PBEsol gives orthorhombic Cd<sub>4</sub>AsSe<sub>2</sub>I in Aem2 a total energy with respect to the I-42m-ordered phase of 2.907 meV/atom. optPBE-vdW predicts that tetragonal TaRb<sub>2</sub>FrTe<sub>4</sub> in P-42m (P222-ordered, unlike-pair fraction 67%) (remark: doubtful: it includes the strain energy of another functional's geometry) has a total energy with respect to the I-42m-ordered phase of 6.953 meV/atom.